## YAgNiB2C [No. 119]
LAK results
unit-cell volume: 152.3 Å³
number of formula units Z: 2

## PtAu3Ga2 [No. 36]
DFT (r2SCAN) results
unit-cell volume: 406.1 Å³
number of formula units Z: 4
volume per atom: 16.92 Å³

## Fe6AlGaSi4 [No. 139]
AM05 results
unit-cell volume (24 atoms): 253.2 Å³

## CaNiScO4 [P21]
r2SCAN+U results
unit-cell volume (Z = 2): 152.6 Å³
volume per atom: 10.90 Å³

## Sr2TaN3 [No. 36]
DFT (r2SCAN) results
unit-cell volume (24 atoms): 451.4 Å³

## monoclinic indium monoselenide
PET-OMAD-S+D3(BJ) (machine-learned potential) results
remark: doubtful: it relaxed to a cell whose proportions differ from the given one's by over 8%
unit-cell volume: 190.1 Å³
number of atoms in the cell: 8

## Sc4InN5 [Immm]
DFT (LDA) results
unit-cell volume: 222.6 Å³
number of formula units Z: 2

## InGa3Te4 [No. 97]
r2SCAN+rVV10 results
unit-cell volume: 460.3 Å³
number of formula units Z: 2
volume per atom: 28.77 Å³

## ThSi2-type barium digermanide
DFT (r2SCAN) results
unit-cell volume: 338.3 Å³
number of atoms in the cell: 12

## In2Ga2TeSe2S [No. 6]
rev-vdW-DF2 results
unit-cell volume: 225.4 Å³
number of formula units Z: 1

## Cs4AuCl3 [No. 221]
N12-SX results
unit-cell volume: 359.9 Å³
number of atoms in the cell: 8

## RuSn [No. 194]
hybrid DFT (HSE06) results
unit-cell volume: 77.42 Å³
number of atoms in the cell: 4

## Ba2ZnSeO6 [No. 225]
DFT (PBEsol) results
unit-cell volume: 503.5 Å³
number of atoms in the cell: 40

## BaThO3 [Pnma]
DFT (r2SCAN) results
unit-cell volume (Z = 4): 365.6 Å³

## LiHf2Cl6 [P-31m]
DFT (r2SCAN) results
unit-cell volume: 194.4 Å³
number of formula units Z: 1

## Cd6S5O [R3]
DFT (r2SCAN) results
unit-cell volume (hexagonal axes): 852.9 Å³
number of formula units Z: 3